Computed values

1. Na2Mo3Te3O16 (C2): r2SCANh E_form -1.72 eV atom⁻¹